Ca3Y2Sb4 (space group P212121)
functional: DFT-r2SCAN
unit cell volume (Z = 4): 1081 Å³

tetragonal YCu$_{2}$O$_{4}$ (space group I4$_{1}$/a)
functional: DFT-PBE
unit cell volume (Z = 4): 313.0 Å³
volume per atom: 11.18 Å³

TiMo (space group Cmm2)
functional: DFT-PBEsol
unit cell volume: 187.9 Å³
number of atoms in the cell: 12
volume per atom: 15.66 Å³

tetragonal Sr$_{2}$SeH$_{2}$ (space group I4/mmm)
functional: r²SCAN+D3(BJ)
unit cell volume (Z = 2): 198.6 Å³

tetragonal CsMgAgTe$_{2}$ (space group I-4m2)
functional: DFT (LDA)
unit cell volume (10 atoms): 305.4 Å³

cubic LiCu$_{3}$ZrTe$_{4}$ (space group P-43m)
functional: DFT-PBEsol
unit cell volume (Z = 1): 227.1 Å³
volume per atom: 25.24 Å³

trigonal HgSiNSb (space group P3m1)
functional: DFT-PBE
unit cell volume: 89.08 Å³
number of formula units Z: 1
volume per atom: 22.27 Å³

Ba3Sr2Bi3 (space group P-4m2)
functional: MACE-MPA-0 (machine-learned potential)
unit cell volume (8 atoms): 348.4 Å³
volume per atom: 43.55 Å³

hexagonal Ta$_{2}$NbN$_{3}$ (space group P-6m2)
functional: PET-OMAD-S (machine-learned potential)
unit cell volume (Z = 1): 63.89 Å³

Hf$_{2}$AlN MAX phase
functional: DFT-PBEsol
unit cell volume: 123.3 Å³
number of atoms in the cell: 8
volume per atom: 15.41 Å³

tetragonal Ti$_{4}$Fe (space group I4/m)
functional: rev-vdW-DF2
unit cell volume: 150.4 Å³
number of formula units Z: 2

trigonal NiAgAl$_{3}$ (space group P3m1)
functional: EAM (force field)
unit cell volume: 85.46 Å³
number of formula units Z: 1
volume per atom: 17.09 Å³